Computed values

formula	space group	method	unsigned longitudinal piezoelectric modulus d in the c direction [pC/N]
Na3PO4	Pmn21, orthorhombic	r2SCAN, for one domain at 0 K	12.8